{"compound": "La2O2Se", "space_group": "No. 164", "system": "substitutional N on the Se site", "method": "r2SCAN with HSE06 band edges", "(+/0) charge transition level above the VBM [eV]": 0.71, "(+/0) charge transition level below the CBM [eV]": 2.67, "(0/-) charge transition level above the VBM [eV]": 1.05, "(0/-) charge transition level below the CBM [eV]": 2.33}
{"compound": "Ag2SiSe3", "space_group": "No. 14", "system": "interstitial Ag", "method": "DD-RSH-CAM", "(+/0) charge transition level above the VBM [eV]": 2.14, "(+/0) charge transition level below the CBM [eV]": 0.02}
{"compound": "La4N2Se3", "space_group": "No. 15", "system": "substitutional Br on the Se site, 8f (0.12, 0.13, 0.54)", "method": "HSE06", "(+/0) charge transition level above the VBM [eV]": 2.35, "(+/0) charge transition level below the CBM [eV]": 0.04}
{"compound": "K2TiO3", "space_group": "No. 63", "system": "substitutional Nb on the Ti site", "method": "HSE06", "remark": "further charges may be stable", "(+/0) charge transition level above the VBM [eV]": 4.01, "(+/0) charge transition level below the CBM [eV]": 1.18}